Computed values

crystal  space group  method  remark  net moment [μB/formula unit]
RuPt3Ni2  C2/m  DFT (PBEsol)  another spin order may be lower  1.82